Computed values

HfO4Si (space group I4_1/amd), P_{Si}-V_{Hf} complex
functional: r²SCAN
remark: P_Si–v_Hf can rearrange into a lower defect
metastable charge-state transition level (0/-) referenced to the VBM: 0.56 eV
metastable charge-state transition level (-/2-) referenced to the VBM: 0.86 eV
metastable charge-state transition level (2-/3-) referenced to the VBM: 1.09 eV